Calculations on Pb2HfNbO6 [I4mm] with r²SCAN yield a theoretical band gap of 0.0 eV.

With HSE, we obtain for ordered Sr0.5Ca0.5P2 [C2] (pressure: 2 GPa) a theoretical band gap of 0.0 eV.